DFT results

triclinic Zr$_{2}$Hf$_{4}$S$_{3}$ (P-1); r²SCAN; cell volume (Z = 1) 176.7 Å³
triclinic Ir$_{2}$Ba$_{2}$S$_{5}$ (P-1); r²SCAN; cell volume 1860 Å³; number of atoms in the cell 72; volume per atom 25.83 Å³